Simulation summary

| Compound | Symmetry | Case | Method | Remark | Result |
|---|---|---|---|---|---|
| (001)-oriented W5V4 surface | No. 12 | 6.5 Å thick film | HSE12s | doubtful: it includes the strain energy of another functional's geometry | surface energy γ 4.0 J/m2 |
| AlCoF6 | No. 148 | - | PBEsol+DMFT | - | max. long-lived d moment (PM state) 3.820 Bohr magnetons; highest instantaneous on-site magnetic moment of the d electrons 3.841 Bohr magnetons |